First-principles data

Ti₃MnO₈ (Cm, #8) / PET-OMat-S (machine-learned potential) / volume of the conventional unit cell (24 atoms): 287.9 Å³
Ni₃Fe (R3̄m, #166) / EAM (force field) / unit cell volume (hexagonal axes): 132.6 Å³ / number of formula units Z: 3
La₆Bi₂AsTe₃ (C2/m, #12) / r2SCAN+rVV10 / unit cell volume: 814.1 Å³ / number of atoms in the cell: 24 / volume per atom: 33.92 Å³
L12 Pd3Sn (Pm-3m) / hybrid DFT (HSE06) / cell volume (4 atoms): 63.87 Å³ / volume per atom: 15.97 Å³
MgScTaO5 (P21/c) / r2SCAN+U / unit cell volume: 403.2 Å³ / number of atoms in the cell: 32
SrIrFeB₂ (I4̄m2, #119) / SevenNet-l3i5 (machine-learned potential) / conventional cell volume (Z = 2): 156.1 Å³
MgLiCuSiSTe₃ (P1, #1) / BEEF-vdW / volume of the unit cell: 216.2 Å³ / number of formula units Z: 1
Ga5P4As (I-4) / GFN1-xTB (tight binding) / unit cell volume: 455.2 Å³ / number of formula units Z: 2
Sc2Ti2O7 (C2/m) / DFT (PBEsol) / volume of the unit cell: 286.6 Å³ / number of formula units Z: 2
Ir4ZnGa3 (P4/mmm) / DFT (r2SCAN) / unit cell volume: 109.6 Å³ / number of formula units Z: 1
RbCr₂SnO₈ (C2/m, #12) / r2SCAN+U / volume of the unit cell: 395.3 Å³ / number of formula units Z: 2
SrCaSbI (Pmmm, #47) / DFT (LDA) / volume of the unit cell (Z = 1): 132.6 Å³
rocksalt vanadium mononitride / GFN1-xTB (tight binding) / cell volume (8 atoms): 66.43 Å³
TiSiC₂ (P6₃mc, #186) / DFT (PBEsol) / cell volume: 92.27 Å³ / number of formula units Z: 2
MgB₂C₂ (Pnnm, #58) / r2SCAN+rVV10 / unit cell volume (10 atoms): 91.30 Å³
monoclinic barium bismuthate (C2/m, #12) / DFT (r2SCAN) / conventional cell volume (Z = 4): 332.4 Å³